HfGe$_2$(001) [Cmcm] contact to SiO$_2$(100) [I-42d] | r2SCAN+rVV10 with HSE06 band edges (remark: this method failed a lab check: a barrier's change between two metals on one substrate) | n-type barrier height 3.20 eV | p-type barrier height 4.63 eV
Y$_3$Ge$_5$ contact to Ge(111) | r2SCAN with HSE06 band edges | n-type barrier height 0.142 eV | p-type barrier height 0.510 eV
MoP(10-11) [P-6m2] contact to As$_2$Se$_3$(010) [P2$_1$/c] | r2SCAN+rVV10 with HSE06 band edges (remark: this method failed a lab check: a barrier's change between two metals on one substrate) | n-type barrier height 1.26 eV | p-type barrier height 0.70 eV
amorphous Al0.8Ba0.2O0.85N0.37 on GaN | r2SCAN with hybrid band edges (remark: a learned potential made the glass; this method failed a lab check: barrier for electrons) | conduction band discontinuity (barrier for electrons) 1.68 eV